Computed values

orthorhombic Li5MoBr8 (Cmmm, No. 65) by r2SCAN+U => electron effective mass along c 19 m_e, electron effective mass along the a axis 19 m_e
triclinic SrCd2ZnF8 (P-1, No. 2) by DFT (r2SCAN) => effective mass mn* for electrons 11° away from [111] 0.50 m_e, electron mass transverse to that direction 0.48 m_e
monoclinic Rb3Ca2BiO6 (C2/m, No. 12) by DFT (r2SCAN) => me* at 15° from a 0.53 m_e, me* along b 0.60 m_e, effective mass of electrons at an angle of 15° to the normal of the ab plane 0.69 m_e
monoclinic K2MoF5 (C2/c, No. 15) by r2SCAN+U => electron effective mass along c 0.48 m_e, me* along b 2.3 m_e, conduction-band effective mass along the bc-plane normal 3.0 m_e
CsRb3Mg2Sn2 (Pm) by DFT (r2SCAN) => me* along b 0.22 m_e, effective mass mn* for electrons 9° away from [10−1] 0.34 m_e, effective mass mn* for electrons 7° away from [101] 0.58 m_e
triclinic Pb2IrBr8 (P-1, No. 2) by r2SCAN+rVV10 => effective electron mass along a direction 8° from [010] 1.1 m_e, me* at 11° from a 6.2 m_e, effective mass of electrons at an angle of 4° to the normal of the ab plane 32 m_e
rhombohedral Sr4N2IBr (R-3m, No. 166) by r2SCAN+rVV10 => electron eff. mass (ab plane) 0.50 m_e, electron effective mass along c 0.57 m_e
orthorhombic Sr2CaS3 (Immm, No. 71) by r2SCAN+rVV10 => electron effective mass along the a axis 0.42 m_e, electron effective mass along c 0.42 m_e, me* along b 0.43 m_e
tetragonal Na2CaBiH (P4/mmm, No. 123) by DFT (r2SCAN) => electron eff. mass (ab plane) 0.48 m_e, electron effective mass along c 0.43 m_e
Cs2Bi2SnS6 (C2/m) by r2SCAN+rVV10 => me* along b 0.59 m_e, me* at 5° from a 0.61 m_e, effective mass of electrons at an angle of 5° to the normal of the ab plane 2.7 m_e
monoclinic C7H11ClN2OS (C2, No. 5) by r2SCAN+rVV10 => conduction-band effective mass along the bc-plane normal 13 m_e, me* along b 20 m_e, electron effective mass along c 47 m_e
Zn(C2NF3)2(AsF6)2 (P21/c) by r2SCAN+rVV10 => electron effective mass along c 1.4 m_e, me* along b 1.5 m_e
trigonal CaMg2AsP (P3m1, No. 156) by DFT (r2SCAN) => electron eff. mass (ab plane) 0.30 m_e, electron effective mass along c 2.3 m_e
monoclinic Tl2Sc2USe6 (C2/m, No. 12) by r2SCAN+rVV10 => me* at 3° from a 2.0 m_e, me* along b 2.2 m_e, effective mass of electrons at an angle of 3° to the normal of the ab plane 12 m_e
rhombohedral K2AgInF6 (R-3, No. 148) by DFT (r2SCAN) => electron eff. mass (ab plane) 0.52 m_e, electron effective mass along c 0.53 m_e
rhombohedral GdSbTe3 (R3m, No. 160) by r2SCAN+rVV10 => electron eff. mass (ab plane) 0.55 m_e, electron effective mass along c 1.1 m_e
tetragonal CaAgF4 (I4/mcm, No. 140) by DFT (r2SCAN) => electron effective mass along c 40 m_e
rhombohedral Ba2YTaS6 (R-3m, No. 166) by r2SCAN+rVV10 => electron eff. mass (ab plane) 0.45 m_e, electron effective mass along c 0.34 m_e
triclinic Y2Ga3Al3(BO3)8 (P1, No. 1) by DFT (r2SCAN) => effective mass mn* for electrons 10° away from [11−1] 1.2 m_e, conduction-band effective mass 14° off the ac-plane normal 2.5 m_e, electron effective mass m* along a direction tilted 28° from the reciprocal axis a* 5.0 m_e
Fe2PdO5 (C2/c) by r2SCAN+U => electron effective mass along c 0.86 m_e, me* along b 1.1 m_e, conduction-band effective mass along the bc-plane normal 1.5 m_e
orthorhombic AgHBr (Fmmm, No. 69) by r2SCAN+rVV10 => me* along b 0.83 m_e, electron effective mass along the a axis 0.99 m_e, electron effective mass along c 1.1 m_e
tetragonal Rb2WI2Br4 (I4/mmm, No. 139) by r2SCAN+U+rVV10 => electron eff. mass (ab plane) 1.1 m_e
LaSe2F (C2/m) by DFT (r2SCAN) => me* at 15° from a 0.21 m_e, effective mass of electrons at an angle of 15° to the normal of the ab plane 0.47 m_e, me* along b 0.65 m_e
orthorhombic TlCuPuSe3 (Cmcm, No. 63) by r2SCAN+rVV10 => electron effective mass along the a axis 4.7 m_e, electron effective mass along c 6.9 m_e, me* along b 35 m_e
monoclinic KNaCoO3 (C2/c, No. 15) by r2SCAN+U => electron effective mass me* at 2° from c 1.2 m_e, electron effective mass m* along a direction tilted 2° from the reciprocal axis a* 2.4 m_e
triclinic Ho2Zn(SO4)2(TeO3)2 (P-1, No. 2) by DFT (r2SCAN) => effective mass mn* for electrons 5° away from [11−1] 1.2 m_e, effective mass mn* for electrons 24° away from [1−11] 4.6 m_e, effective mass mn* for electrons 4° away from [1−1−1] 14 m_e
rhombohedral NaTlSn2F6 (R3, No. 146) by r2SCAN+rVV10 => electron eff. mass (ab plane) 0.83 m_e, electron effective mass along c 3.1 m_e
trigonal CsLiRuCl6 (P312, No. 149) by r2SCAN+rVV10 => electron eff. mass (ab plane) 8.4 m_e, electron effective mass along c 12 m_e
triclinic NaBr7 (P-1, No. 2) by r2SCAN+rVV10 => electron effective mass me* at 6° from c 0.32 m_e, conduction-band effective mass 13° off the ac-plane normal 5.4 m_e, effective mass mn* for electrons 27° away from [1−10] 14 m_e
triclinic C21H16N2 (P-1, No. 2) by r2SCAN+rVV10 => electron effective mass m* along a direction tilted 18° from the reciprocal axis a* 1.7 m_e, effective mass mn* for electrons 18° away from [11−1] 2.1 m_e, conduction-band effective mass 22° off the ac-plane normal 7.3 m_e
NH4BAsO4F (Cc) by r2SCAN+rVV10 => me* along b 0.60 m_e, effective mass mn* for electrons 9° away from [10−1] 0.67 m_e, electron effective mass m* along a direction tilted 28° from the reciprocal axis a* 0.69 m_e
Sn2Sb2Te4S (P-3m1) by r2SCAN+rVV10 => electron eff. mass (ab plane) 0.15 m_e, electron effective mass along c 0.25 m_e